Task: estimate the DFT (r2SCAN) result for Pt2GaSi2 in P63/mmc.
Answer: unscreened Drude plasma energy 6.39 eV, minimum unscreened plasma energy over polarizations 4.43 eV, lowest plasmon energy ħω_pl 18.58 eV, plasmonic figure of merit −ε′/ε″ at 633 nm 0.20, αs (opaque sample) 39 % and light transmittance τv of a 10 nm layer 40 %

Q: What does DFT (r2SCAN) give for Mg2Rh2B in Cmmm?
A: The unscreened Drude plasma energy is 4.31 eV, the minimum unscreened plasma energy over polarizations is 3.29 eV, the lowest plasmon energy ħω_pl is 13.58 eV, the αs (opaque sample) is 47 %, the light transmittance τv of a 10 nm layer is 34 % and the width of the energy range where the principal components of Re ε differ in sign is 0.00 eV.

Q: What does DFT (r2SCAN) give for V2NiRh in I4/mmm?
A: The unscreened Drude plasma energy is 6.07 eV, the minimum unscreened plasma energy over polarizations is 6.01 eV, the lowest plasmon energy ħω_pl is 12.00 eV, the plasmonic figure of merit −ε′/ε″ at 633 nm is 0.18, the αs (opaque sample) is 33 % and the light transmittance τv of a 10 nm layer is 12 %.

Q: What does r2SCAN+rVV10 give for LaSn2Te4 in Cmcm?
A: The unscreened Drude plasma energy is 2.71 eV, the minimum unscreened plasma energy over polarizations is 2.09 eV, the lowest plasmon energy ħω_pl is 0.93 eV, the width of the transparent region above the plasmon frequency is 0.00 eV, the αs (opaque sample) is 56 % and the light transmittance τv of a 10 nm layer is 22 %.

Q: What does DFT (r2SCAN) give for CaLa3Ir2 in Ibam?
A: The unscreened Drude plasma energy is 2.48 eV, the minimum unscreened plasma energy over polarizations is 2.11 eV, the lowest plasmon energy ħω_pl is 11.40 eV, the plasmonic figure of merit −ε′/ε″ at 633 nm is 0.08, the αs (opaque sample) is 49 % and the light transmittance τv of a 10 nm layer is 43 %.

Task: estimate the DFT (r2SCAN) result for ScNiGa in Pnma.
Answer: unscreened Drude plasma energy 4.17 eV, minimum unscreened plasma energy over polarizations 3.04 eV, lowest plasmon energy ħω_pl 6.39 eV, plasmonic figure of merit −ε′/ε″ at 633 nm 0.01, αs (opaque sample) 41 % and light transmittance τv of a 10 nm layer 25 %

Q: What does r2SCAN+rVV10 give for LaZnBi2 in I4/mmm?
A: The unscreened Drude plasma energy is 4.37 eV, the minimum unscreened plasma energy over polarizations is 1.61 eV, the lowest plasmon energy ħω_pl is 12.56 eV, the αs (opaque sample) is 40 %, the light transmittance τv of a 10 nm layer is 17 % and the width of the energy range where the principal components of Re ε differ in sign is 0.08 eV.

Task: estimate the DFT (r2SCAN) result for La5Rh2Au5 in C2/m.
Answer: unscreened Drude plasma energy 2.94 eV, minimum unscreened plasma energy over polarizations 2.41 eV, lowest plasmon energy ħω_pl 11.54 eV, plasmonic figure of merit −ε′/ε″ at 633 nm 0.05, αs (opaque sample) 43 % and light transmittance τv of a 10 nm layer 29 %

Task: estimate the DFT (r2SCAN) result for Nb4AuSiC2 in P-6m2.
Answer: unscreened Drude plasma energy 3.28 eV, minimum unscreened plasma energy over polarizations 2.72 eV, lowest plasmon energy ħω_pl 19.21 eV, αs (opaque sample) 42 %, light transmittance τv of a 10 nm layer 23 % and width of the energy range where the principal components of Re ε differ in sign 0.00 eV

Task: estimate the DFT (r2SCAN) result for TiCo6Si6 in P6/mmm.
Answer: unscreened Drude plasma energy 3.39 eV, minimum unscreened plasma energy over polarizations 2.14 eV, lowest plasmon energy ħω_pl 20.95 eV, αs (opaque sample) 47 %, light transmittance τv of a 10 nm layer 35 % and width of the energy range where the principal components of Re ε differ in sign 0.19 eV

Task: estimate the DFT (r2SCAN) result for Ag3TeS in R-3.
Answer: unscreened Drude plasma energy 1.85 eV, minimum unscreened plasma energy over polarizations 1.67 eV, lowest plasmon energy ħω_pl 12.66 eV, αs (opaque sample) 63 %, light transmittance τv of a 10 nm layer 48 % and width of the energy range where the principal components of Re ε differ in sign 0.00 eV

Task: estimate the DFT (r2SCAN) result for ordered CaGa0.5Al0.5 in Cmcm.
Answer: unscreened Drude plasma energy 4.01 eV, minimum unscreened plasma energy over polarizations 3.13 eV, lowest plasmon energy ħω_pl 12.22 eV, plasmonic figure of merit −ε′/ε″ at 633 nm 0.48, αs (opaque sample) 41 % and light transmittance τv of a 10 nm layer 32 %

Q: What does DFT (r2SCAN) give for Sr2Au6In in P-3m1?
A: The unscreened Drude plasma energy is 4.85 eV, the minimum unscreened plasma energy over polarizations is 3.65 eV, the plasmonic figure of merit −ε′/ε″ at 633 nm is 0.78, the αs (opaque sample) is 31 %, the light transmittance τv of a 10 nm layer is 30 % and the width of the energy range where the principal components of Re ε differ in sign is 0.00 eV.

Q: What does DFT (r2SCAN) give for BaIn4Sn3 in P4/mmm?
A: The unscreened Drude plasma energy is 5.31 eV, the minimum unscreened plasma energy over polarizations is 1.98 eV, the lowest plasmon energy ħω_pl is 11.07 eV, the αs (opaque sample) is 34 %, the light transmittance τv of a 10 nm layer is 18 % and the width of the energy range where the principal components of Re ε differ in sign is 0.00 eV.

Q: What does DFT (r2SCAN) give for NbZn2Ga in P4/mmm?
A: The unscreened Drude plasma energy is 4.99 eV, the minimum unscreened plasma energy over polarizations is 4.84 eV, the lowest plasmon energy ħω_pl is 15.97 eV, the αs (opaque sample) is 52 %, the light transmittance τv of a 10 nm layer is 27 % and the width of the energy range where the principal components of Re ε differ in sign is 0.00 eV.

Task: estimate the DFT (r2SCAN) result for Sr2RhIr3Ge4 in P-4m2.
Answer: unscreened Drude plasma energy 3.81 eV, minimum unscreened plasma energy over polarizations 1.83 eV, lowest plasmon energy ħω_pl 15.30 eV, plasmonic figure of merit −ε′/ε″ at 633 nm 0.38, αs (opaque sample) 40 % and light transmittance τv of a 10 nm layer 31 %

Task: estimate the r2SCAN+rVV10 result for La2Sc2Bi2P in I4/mmm.
Answer: unscreened Drude plasma energy 2.85 eV, minimum unscreened plasma energy over polarizations 2.47 eV, lowest plasmon energy ħω_pl 13.49 eV, αs (opaque sample) 57 %, light transmittance τv of a 10 nm layer 38 % and width of the energy range where the principal components of Re ε differ in sign 0.00 eV

Q: What does DFT (r2SCAN) give for Li4RhH5 in I4/mmm?
A: The unscreened Drude plasma energy is 4.28 eV, the minimum unscreened plasma energy over polarizations is 3.95 eV, the lowest plasmon energy ħω_pl is 2.59 eV, the width of the transparent region above the plasmon frequency is 0.00 eV, the plasmonic figure of merit −ε′/ε″ at 633 nm is 0.68 and the αs (opaque sample) is 52 %.

Q: What does r2SCAN+rVV10 give for YCo in R-3m?
A: The unscreened Drude plasma energy is 2.92 eV, the minimum unscreened plasma energy over polarizations is 1.22 eV, the lowest plasmon energy ħω_pl is 12.57 eV, the αs (opaque sample) is 46 %, the light transmittance τv of a 10 nm layer is 25 % and the width of the energy range where the principal components of Re ε differ in sign is 0.00 eV.

Q: What does DFT (r2SCAN) give for B11 TiAg in P4/nmm?
A: The unscreened Drude plasma energy is 3.74 eV, the minimum unscreened plasma energy over polarizations is 3.04 eV, the lowest plasmon energy ħω_pl is 11.26 eV, the plasmonic figure of merit −ε′/ε″ at 633 nm is 0.26, the αs (opaque sample) is 41 % and the light transmittance τv of a 10 nm layer is 20 %.

Task: estimate the DFT (r2SCAN) result for Mg6Pd5Cu in Immm.
Answer: unscreened Drude plasma energy 7.23 eV, minimum unscreened plasma energy over polarizations 6.56 eV, lowest plasmon energy ħω_pl 12.22 eV, plasmonic figure of merit −ε′/ε″ at 633 nm 1.7, αs (opaque sample) 21 % and light transmittance τv of a 10 nm layer 47 %

Q: What does DFT (r2SCAN) give for LaMg3Cu in P21/m?
A: The unscreened Drude plasma energy is 3.15 eV, the minimum unscreened plasma energy over polarizations is 2.77 eV, the lowest plasmon energy ħω_pl is 10.93 eV, the plasmonic figure of merit −ε′/ε″ at 633 nm is 0.70, the αs (opaque sample) is 30 % and the light transmittance τv of a 10 nm layer is 26 %.

Q: What does DFT (r2SCAN) give for Ni9Ga2Sn in P4/mmm?
A: The unscreened Drude plasma energy is 3.18 eV, the minimum unscreened plasma energy over polarizations is 3.04 eV, the lowest plasmon energy ħω_pl is 17.28 eV, the plasmonic figure of merit −ε′/ε″ at 633 nm is 0.53, the αs (opaque sample) is 33 % and the light transmittance τv of a 10 nm layer is 21 %.

Q: What does DFT (r2SCAN) give for Ca2Ni3Cu4 in Fmmm?
A: The unscreened Drude plasma energy is 3.84 eV, the minimum unscreened plasma energy over polarizations is 3.74 eV, the lowest plasmon energy ħω_pl is 9.46 eV, the plasmonic figure of merit −ε′/ε″ at 633 nm is 0.48, the αs (opaque sample) is 38 % and the light transmittance τv of a 10 nm layer is 30 %.